First-principles data

With DFT (r2SCAN), we obtain for pyrochlore iridate Y2Ir2O7 an α_V/3 at 100 K of 3.1 10⁻⁶/K, an α_V/3 at 200 K of 5.5 10⁻⁶/K, an α_V/3 at room temperature of 6.8 10⁻⁶/K, an α_V/3 at 400 K of 7.5 10⁻⁶/K, an α_V/3 at 500 K of 7.9 10⁻⁶/K and an α_V/3 at 700 K of 8.2 10⁻⁶/K. Calculations on B-Nb2O5 (C2/c) with DFT (r2SCAN) yield an α_V/3 at 1000 K of 5.1 10⁻⁶/K and an α_V/3 at 1300 K of 5.2 10⁻⁶/K. Calculations on Ba(O2)3 (C2/c) with DFT (r2SCAN) yield an α_V/3 at 100 K of 36.0 10⁻⁶/K, an α_V/3 at 200 K of 47.0 10⁻⁶/K and an α_V/3 at room temperature of 49.0 10⁻⁶/K. Calculations on kesterite-type CZTS with DFT (r2SCAN) yield an α_V/3 at 100 K of 4.5 10⁻⁶/K, an α_V/3 at 200 K of 8.5 10⁻⁶/K, an α_V/3 at room temperature of 9.8 10⁻⁶/K, an α_V/3 at 400 K of 10.4 10⁻⁶/K, an α_V/3 at 500 K of 10.6 10⁻⁶/K and an α_V/3 at 700 K of 10.9 10⁻⁶/K. With DFT (r2SCAN), we obtain for Y2CdGe2 (P4/mbm) an α_V/3 at 1000 K of 14.1 10⁻⁶/K. Calculations on ordered ZnSe0.875S0.125 (No. 216) with DFT (r2SCAN) yield an α_V/3 at 1000 K of 8.7 10⁻⁶/K and an α_V/3 at 1300 K of 8.7 10⁻⁶/K. With DFT (r2SCAN), we obtain for Ba4IrO6 (No. 167) an α_V/3 at 100 K of 7.5 10⁻⁶/K, an α_V/3 at 200 K of 10.7 10⁻⁶/K, an α_V/3 at room temperature of 11.9 10⁻⁶/K, an α_V/3 at 400 K of 12.4 10⁻⁶/K, an α_V/3 at 500 K of 12.6 10⁻⁶/K and an α_V/3 at 700 K of 12.9 10⁻⁶/K. With DFT (r2SCAN), we obtain for CaFe2O4-type BaGd2O4 an α_V/3 at 100 K of 5.8 10⁻⁶/K, an α_V/3 at 200 K of 8.9 10⁻⁶/K, an α_V/3 at room temperature of 10.1 10⁻⁶/K, an α_V/3 at 400 K of 10.7 10⁻⁶/K, an α_V/3 at 500 K of 10.9 10⁻⁶/K and an α_V/3 at 700 K of 11.2 10⁻⁶/K. With DFT (r2SCAN), we obtain for Ba2CuF6 (No. 64) an α_V/3 at 100 K of 19.2 10⁻⁶/K, an α_V/3 at 200 K of 24.0 10⁻⁶/K, an α_V/3 at room temperature of 26.0 10⁻⁶/K and an α_V/3 at 400 K of 26.0 10⁻⁶/K. With DFT (r2SCAN), we obtain for AlB2-type yttrium diboride an α_V/3 at 1000 K of 9.1 10⁻⁶/K and an α_V/3 at 1300 K of 9.2 10⁻⁶/K. Calculations on MgCN2 (magnesium cyanamide) (No. 166) with DFT (r2SCAN) yield an α_V/3 at 1000 K of 13.6 10⁻⁶/K. Calculations on α-zinc borate phosphate with DFT (r2SCAN) yield an α_V/3 at 1000 K of 8.1 10⁻⁶/K and an α_V/3 at 1300 K of 8.2 10⁻⁶/K. With DFT (r2SCAN), we obtain for fcc Ir (Fm-3m) an α_V/3 at 1000 K of 6.9 10⁻⁶/K and an α_V/3 at 1300 K of 7.0 10⁻⁶/K.